rhombohedral Ba3MgIrO6 (space group R-3c, rhombohedral) by r²SCAN => magnetic moment 1.00 μB per formula unit